Simulation summary

| Crystal | Space group | Case | Method | Remark | Result |
|---|---|---|---|---|---|
| CdCl6Li2Sr | C2/c | - | hybrid DFT (HSE06) | - | calculated min. direct gap 5.57 eV; calculated band gap with SOC 5.55 eV |
| Ag5CuSn2 | Pm | under uniaxial strain of -1.5% in the [001] direction, other dimensions fixed | DFT (r2SCAN) | - | calculated energy band gap 0.00 eV |
| MgRu2Si | Cmcm | - | DFT (r2SCAN) | - | electron occupation of the 4d subshell per ruthenium atom 7.7; DOS-weighted average of E − E_F over occupied Ru 4d states -2.50 eV; electron occupation of the 3p subshell per silicon atom 2.7; DOS-weighted average of E − E_F over occupied Si 3p states -4.30 eV |
| natisite-type GeNa2O5Ti | - | (101) slab, outermost layer a half-occupied layer of Na, subsurface 2 O, from the bulk band edges | hybrid DFT (HSE06) | - | surface EA 1.33 eV |
| CuLa2OP2 | C2/m | - | r²SCAN shifted to the HSE06 gap | - | calculated absorption threshold measured from the band-gap energy 0.18 eV; 589 nm absorption coefficient due to k-conserving transitions 17 per μm; ideal solar cell efficiency for a 0.5 μm thick absorber with direct absorption only 5.3 % |
| AlCuSrZn2 | Imm2 | - | DFT (r2SCAN) | - | single-crystal elastic constant C11 100 GPa; single-crystal elastic constant C12 24.8 GPa; single-crystal elastic constant C13 56.4 GPa; single-crystal elastic constant C22 109 GPa; single-crystal elastic constant C23 49.8 GPa; single-crystal elastic constant C33 87.2 GPa |
| cobalt disilicide | C2/m | - | hybrid DFT (HSE06) | - | density of states within about 0.2 eV of the Fermi energy 0.285 states/eV per atom |
| elpasolite Cl6Cs2ErNa | - | p-type carriers | hybrid DFT (HSE06) | - | largest ratio of power factor to scattering time at room temperature 28 ×10¹⁰ W/(m K² s); largest ratio of power factor to scattering time at 600 K 44 ×10¹⁰ W/(m K² s); largest ratio of power factor to scattering time at 900 K 52 ×10¹⁰ W/(m K² s) |
| NaMn(CN)3 | R-3 | - | DFT (r2SCAN) | - | electric field gradient V_zz at Na 0.71 ×10²¹ V/m²; EFG asymmetry (Na) 0.06; absolute value of eQV_zz/h at the sodium nucleus 1.80 MHz; Na NQR frequency ν_NQR (highest line) 0.899 MHz; electric field gradient V_zz at C -6.75 ×10²¹ V/m²; EFG asymmetry (C) 0.08 |
| Al3AsP2 | Imm2 | - | r²SCAN+rVV10 | - | heat of formation -0.68 eV atom⁻¹ |
| SSiTe | P21/c | - | r²SCAN+rVV10 | - | phonon cutoff frequency 573 cm-1; highest Γ-point LO phonon wavenumber 573 cm-1; phonon band center 235 cm-1; Debye temp. (from avg. phonon frequency) 450 K; max. phononic bandgap width 93 cm-1; zero-point energy correction 43.6 meV per atom |
| GdPdBi | F-43m | at 300 K | r²SCAN+rVV10 | - | cutoff frequency for 50% of the phonon heat transport in 100 nm grains 67 cm-1; cutoff frequency for 90% of the phonon heat transport in 100 nm grains 115 cm-1 |
| BeCr4CuSe8 | F-43m | - | r²SCAN + spin-orbit coupling | - | Cu orbital moment for magnetization along the a axis 0.005 μB; Cr orbital moment for magnetization along the a axis -0.007 μB |
| Br6Ca2Pb | - | neutral Pb on the Ca site in a sheet, 27-atom supercell | DFT-LDA | - | ionization potential 7.27 eV |
| Cu2HgS2Se2Si | C2 | mobile electrons | HSE06 + spin-orbit coupling | - | maximum PF/τ at room temperature with a Seebeck coefficient of at least 100 μV/K in magnitude 1.6 ×10¹⁰ W/(m K² s); maximum PF/τ at 600 K with a Seebeck coefficient of at least 100 μV/K in magnitude 4.6 ×10¹⁰ W/(m K² s) |
| ordered Mg0.4Zn0.6S0.4Se0.6 | Imm2 | (010) biaxial strain, ε = +2% | DFT (PBEsol) | - | calculated energy band gap 1.64 eV |
| β-Ga2O3(100)–HfRh3 interface | - | - | r²SCAN with HSE06 band edges | this method failed its lab check | Schottky barrier to the conduction band 0.60 eV; Schottky barrier to the valence band 3.58 eV |
| MgHfAu2 | P4/mmm | - | DFT (r2SCAN) | - | atomic volume 18.4 Å^3/atom |
| YH2(111)/cubic La(111) | - | - | r²SCAN+rVV10 | - | work of separation W_sep 1.65 J/m^2; shortest distance across the interface 2.46 Å; Φ(YH2) − Φ(La) -0.541 eV |
| Ba2BiO6Sc | R-3 | - | DFT (PBEsol) | doubtful: the cell is unstable against strain in DFT | bulk modulus B 128 GPa |
| CdC4N2H4Cl2 | C2/m | H-site vacancy | r²SCAN+rVV10 with HSE06 band edges | - | zero-phonon line for hole capture in charge state 0 2.50 eV; relaxation energy for hole capture in charge state 0 2.64 eV |
| Au6Ge2Sr | C2/m | - | hybrid DFT (HSE06) | - | calculated energy band gap 0.00 eV |
| Pt3ScZn2 | P-3m1 | - | DFT (r2SCAN) | - | Sc 3d partial density of states at the Fermi level per eV per Sc atom 0.47; Pt 5d partial density of states at the Fermi level per eV per Pt atom 0.37; Zn 3d partial density of states at the Fermi level per eV per Zn atom 0.008 |
| C2HoMo | Pnma | - | DFT (r2SCAN) | - | electric field gradient V_zz at Mo 7.11 ×10²¹ V/m²; EFG asymmetry (Mo) 0.74; absolute value of eQV_zz/h at the molybdenum nucleus 3.78 MHz; Mo NQR frequency ν_NQR (highest line) 1.05 MHz |
| ordered Pd3Te0.5S0.5 | Amm2 | - | DFT (PBEsol) | - | calculated energy band gap 0.00 eV |
| BeKLiTe2 | P3m1 | - | SCAN0 | - | atomic volume 26.7 Å^3/atom |
| GaRu2Y3 | P4/mmm | - | DFT (r2SCAN) | - | electric field gradient V_zz at Ru 1.63 ×10²¹ V/m²; EFG asymmetry (Ru) 0.00; absolute value of eQV_zz/h at the ruthenium nucleus 18.1 MHz; Ru NQR frequency ν_NQR (highest line) 5.43 MHz; electric field gradient V_zz at Ga -0.79 ×10²¹ V/m²; EFG asymmetry (Ga) 0.00 |
| rhombohedral Al2O3(01-12)/ZnF2(100) | - | - | r²SCAN+rVV10 | - | work of separation W_sep 2.09 J/m^2; shortest distance across the interface 1.73 Å; interfacial dipole -1.16 eV |
| BeHg3Se4 | I-42m | - | r²SCAN+rVV10 | - | d_NN(Be–Se) 2.24 Å; d_NN(Hg–Se) 2.65 Å |
| Ni3N(0001)/HfRu(111) | - | - | r²SCAN+rVV10 | - | work of separation W_sep 4.61 J/m^2; shortest distance across the interface 2.56 Å; Φ(Ni3N) − Φ(HfRu) 2.05 eV |
| AgPd3Zr8 | P4/mmm | - | DFT (r2SCAN) | - | G-modulus 48.6 GPa; tensile modulus 129 GPa; ν 0.33; theoretical density 7.87 g/cm^3; bulk modulus (K) 123 GPa; A_U 0.77 |
| Cu3O12Rh4Y | Im-3 | - | r²SCAN+U | - | EFG asymmetry (Rh) 0.00; electric field gradient V_zz at O 8.35 ×10²¹ V/m²; EFG asymmetry (O) 0.79; absolute value of eQV_zz/h at the oxygen nucleus 5.17 MHz; O NQR frequency ν_NQR (highest line) 1.42 MHz |